[r²SCAN+U+rVV10] FePoBr₆ (P1̄, triclinic): unit-cell volume (Z = 1) = 255.8 Å³
[r²SCAN] PdNi₃B₂ (Fmm2, orthorhombic): unit cell volume (Z = 4) = 225.6 Å³
[SevenNet-0 (machine-learned potential)] ordered LaScHf₀.₅Zr₀.₅Pt₂ (C222, orthorhombic) (remark: doubtful: it relaxed to a cell whose proportions differ from the given one's by over 8%): unit cell volume (20 atoms) = 478.0 Å³
[r²SCAN] L21 ZrNi₂Al: conventional cell volume = 225.2 Å³, number of formula units Z = 4, volume per atom = 14.07 Å³
[DFT-LDA] NaHS (P2₁/m, monoclinic): volume of the conventional unit cell (Z = 2) = 92.85 Å³
[PET-OMAD-S (machine-learned potential)] IrRu₃ (Pmmm, orthorhombic): unit cell volume = 54.10 Å³, number of atoms in the cell = 4, volume per atom = 13.52 Å³
[GGA-PBEsol] Hg₈Se₃Te₅ (P3m1, trigonal): unit-cell volume = 519.7 Å³, number of formula units Z = 1, volume per atom = 32.48 Å³
[r²SCAN+U] alpha-Sr₂VO₄: volume of the unit cell = 187.5 Å³, number of formula units Z = 2
[r²SCAN] Sc₂Cu₂Zn (Immm, orthorhombic): unit cell volume = 166.8 Å³, number of atoms in the cell = 10
[r²SCAN+rVV10] t-BaSnF₄: unit cell volume (12 atoms) = 201.5 Å³
[PBE+D3] ordered GaSe₀.₅S₀.₅ (R3m, rhombohedral): unit-cell volume (hexagonal axes, 12 atoms) = 280.7 Å³, volume per atom = 23.39 Å³
[HSEsol] Ca2Zn3Al (P63/mmc): cell volume (12 atoms) = 239.1 Å³, volume per atom = 19.92 Å³
[optB86b-vdW] MgCdBr₄ (R3̄m, rhombohedral): cell volume (hexagonal axes) = 501.8 Å³, number of formula units Z = 3
[MACE-MPA-0 (machine-learned potential)] AlBiTe₂ (C2/c, monoclinic): volume of the conventional unit cell = 492.9 Å³, number of atoms in the cell = 16, volume per atom = 30.80 Å³
[PET-MAD-S 1.6 (machine-learned potential)] Mg5ZnTe6 (P-31m): cell volume V = 311.6 Å³, number of atoms in the cell = 12
[GGA-PBEsol] AgAuO (Cmme, orthorhombic): volume of the conventional unit cell (12 atoms) = 205.2 Å³
[r²SCAN+U] Ti₃O₄ (Cmc2₁, orthorhombic): unit cell volume (28 atoms) = 289.2 Å³
[r²SCAN] PdAg₂S (Cmcm, orthorhombic): unit cell volume = 277.9 Å³, number of formula units Z = 4
[PET-MAD-S 1.6 (machine-learned potential)] La4CuAg2In (R-3m): unit-cell volume (hexagonal axes) = 651.3 Å³, number of formula units Z = 3
[r²SCAN+U] CuBe₃CoO₅ (R3m, rhombohedral): unit cell volume (hexagonal axes, 30 atoms) = 240.3 Å³, volume per atom = 8.010 Å³
[r²SCAN] Ti₃Mn (Fm3̄m, cubic): volume of the unit cell (16 atoms) = 264.2 Å³
[DFT-LDA] TiMnCoPt (Pmmm) (remark: doubtful): cell volume = 49.37 Å³, number of atoms in the cell = 4
[r²SCAN+D3(BJ)-ATM+SOC] ordered MoGe₀.₅Si₁.₅ (P4/nmm, tetragonal): conventional cell volume (12 atoms) = 163.6 Å³
[GGA-PBEsol] Mg₂LaPd (Cmcm, orthorhombic): unit cell volume (16 atoms) = 368.5 Å³, volume per atom = 23.03 Å³
[r²SCAN+U] Na4Ni3Sb2O10 (C2/m): unit cell volume (38 atoms) = 434.7 Å³
[r²SCAN+rVV10] La₃₂BTe₂₃ (I4̄, tetragonal): unit cell volume = 3500 Å³, number of formula units Z = 2, volume per atom = 31.25 Å³
[optB86b-vdW] Sn₂PtS₃Te₃ (P3m1, trigonal): volume of the unit cell (9 atoms) = 224.5 Å³
[GGA-PBEsol] BaMgLa₂O₅ (Immm, orthorhombic): unit cell volume = 273.8 Å³, number of atoms in the cell = 18, volume per atom = 15.21 Å³
[r²SCAN+rVV10] Rb₂Sn₂(NH₃) (P2₁/c, monoclinic): volume of the conventional unit cell = 1545 Å³, number of atoms in the cell = 64
[PET-MAD-S 1.6 (machine-learned potential)] CsCl-type TiOs: unit cell volume (2 atoms) = 29.48 Å³
[GGA-PBEsol] LuCuNBr (P3m1, trigonal): volume of the conventional unit cell (Z = 1) = 70.82 Å³
[PET-OMat-S (machine-learned potential)] Y2Co2O5 (P42/m): volume of the unit cell = 212.0 Å³, number of formula units Z = 2